Simulation summary

Calculations on NpLaO2Cl2 in P4mm with hybrid DFT (HSE06) yield a calculated electronic band gap of 2.7 eV.

Calculations on the lanthanum indium selenide La5InSe4 in I4/m with hybrid DFT (HSE06) yield a calculated electronic band gap of 0.0 eV.

With hybrid DFT (HSE06), we obtain for MnFeF5·2H2O in Imma a calculated electronic band gap of 2.6 eV.

Calculations on the chromium hafnium arsenide CrHfAs2 in P-3m1 (-2% biaxial strain in the (0001) plane) with hybrid DFT (HSE06) yield a calculated electronic band gap of 0.0 eV.

When unstrained NbS2 (2H, P63/mmc) is measured, the band gap is 0 eV (a metal, no gap). Calculations on 2H-niobium disulfide (+0.75% biaxial strain in the (0001) plane) with DFT (LDA) yield a calculated electronic band gap of 0.0 eV.

Calculations on C8H13NO7 in P-1 with hybrid DFT (HSE06) yield a calculated electronic band gap of 4.3 eV.

Calculations on the erbium palladium antimonide Er3Pd8Sb4 in Fm-3m with DFT (r2SCAN) (remark: 4f levels left out) yield a calculated electronic band gap of 0.0 eV.

Calculations on the strontium calcium germanide SrCa3Ge4 in Cm (-2% uniaxial strain along [100]) with DFT (PBEsol) yield a calculated electronic band gap of 0.0 eV.

With r²SCAN+rVV10, we obtain for Cr2SeSCl2 in Pmm2 a calculated electronic band gap of 0.8 eV.

With hybrid DFT (HSE06), we obtain for elpasolite K2NaScF6 in Fm-3m a calculated electronic band gap of 9.2 eV.

Calculations on the francium vanadium nitride FrVN2 in Fd-3m with hybrid DFT (HSE06) yield a calculated electronic band gap of 1.2 eV.

With DFT (r2SCAN), we obtain for the strontium zirconium tantalum oxide Sr2ZrTaO6 in Fm-3m a calculated electronic band gap of 0.0 eV.

Calculations on the gadolinium scandium oxide GdScO2 in R-3m with MS-B86bl yield a calculated electronic band gap of 0.0 eV.

With GW (G0W0 from r²SCAN), we obtain for Be3B2O6 in R-3c a calculated electronic band gap of 7.4 eV.

Calculations on intermetallic MgIrRhAl in F-43m (+1% biaxial strain in the (001) plane) with hybrid DFT (HSE06) yield a calculated electronic band gap of 0.0 eV.

With hybrid DFT (HSE06), we obtain for Pb2Sr2SiGe in Imma a calculated electronic band gap of 0.0 eV.

With DFT (LDA), we obtain for TiNbMo6 in P4/mmm (+1.5% shear strain between [110] and [001]) a calculated electronic band gap of 0.0 eV.

In the lab, BS (rhombohedral (r-BS), R-3m) shows an optical gap of 3.1 eV (powder, absorption onset at 400 nm, p-type, UV-vis absorption). With hybrid DFT (HSE06), we obtain for BS in P2/m a calculated electronic band gap of 2.6 eV.

Calculations on C14H18BrF2NO3 in P21 with hybrid DFT (HSE06) yield a calculated electronic band gap of 5.3 eV.

With DFT (PBEsol), we obtain for the tungsten aluminum sulfide WAlS4 in P21/c a calculated electronic band gap of 0.0 eV.

Calculations on La13Mg2 in P-1 with DFT (r2SCAN) yield a calculated electronic band gap of 0.0 eV.

Calculations on B5O6Br3 in R-3c with hybrid DFT (HSE06) yield a calculated electronic band gap of 4.8 eV.

In the lab, Ca3N2 (α, anti-bixbyite, Ia-3) shows a band gap of 1.55 eV. With DD-RSH-CAM, we obtain for Ca3N2 in C2/m a calculated electronic band gap of 2.8 eV.

With WC, we obtain for HfTlSe2Cl in P21/m a calculated electronic band gap of 1.1 eV.